| formula | symmetry | theory | L* (CIELAB colour) | CIELAB a* | CIELAB b* | chroma (C*ab) |
|---|---|---|---|---|---|---|
| Ti3TaNb4 | Immm | DFT (r2SCAN) | 77 | 3 | 2 | 3 |
| rhombohedral ZnAgPdLa | R3m | DFT (r2SCAN) | 78 | 6 | 10 | 11 |
| orthorhombic CoTiP | Pnma | DFT (r2SCAN) | 77 | 2 | -1 | 2 |
| tetragonal AlRu₃Hf₂ | P4/mmm | DFT (r2SCAN) | 74 | -2 | -2 | 3 |
| CaNiH3 | Pm-3m | DFT (r2SCAN) | 45 | 12 | -15 | 19 |
| tetragonal Au₃PtBa₂Ge₄ | P4̄m2 | DFT (r2SCAN) | 79 | -8 | 10 | 13 |
| orthorhombic AgTi₂N | Pmmn | DFT (r2SCAN) | 77 | 1 | 3 | 3 |
| monoclinic Sr₅Si₄ | C2/m | DFT (r2SCAN) | 71 | -3 | -1 | 3 |
| cubic SnAuAgCa | F4̄3m | DFT (r2SCAN) | 90 | -1 | 14 | 14 |
| orthorhombic Pd₄SbAs | Cmc2₁ | DFT (r2SCAN) | 80 | 1 | 4 | 4 |
| KSrReH9 | Pnma | DFT (r2SCAN) | 47 | -2 | 15 | 15 |
| tetragonal AuCu₉Pt₂ | P4/mmm | DFT (r2SCAN) | 84 | 1 | 5 | 5 |
| Ta2Nb3Ru3 | R3m | DFT (r2SCAN) | 83 | -1 | 1 | 2 |
| tetragonal ZnMgGe | P4/nmm | DFT (r2SCAN) | 79 | -1 | -11 | 11 |
| tetragonal ZnIr₃Mo₂ | P4/mmm | DFT (r2SCAN) | 83 | 0.00 | -1 | 1 |
| BaCu9Si4 | I4/mcm | DFT (r2SCAN) | 80 | -3 | 3 | 4 |
| rhombohedral Ga₅Zn₁₂Ca₂ | R3̄m | DFT (r2SCAN) | 89 | 1 | -2 | 2 |
| tetragonal Ga₂Ag₄Ca | P4₂/mnm | DFT (r2SCAN) | 86 | 2 | 4 | 5 |
| cubic IrScBa₂O₆ | Fm3̄m | DFT (r2SCAN) | 54 | -9 | 6 | 11 |
| Y2AgSi | Amm2 | DFT (r2SCAN) | 75 | -2 | 10 | 10 |
| orthorhombic Zn₂PdLaSi | Imm2 | DFT (r2SCAN) | 77 | 1 | 5 | 5 |
| Mg2Pt3Al5 | Cmc21 | DFT (r2SCAN) | 85 | -1 | 6 | 7 |
| cubic TaMgBa₂O₆ | Fm3̄m | DFT (r2SCAN) | 33 | -4 | -6 | 8 |
| orthorhombic Pd₂NiCoAs₂ | Ibam | DFT (r2SCAN) | 74 | 1 | 2 | 2 |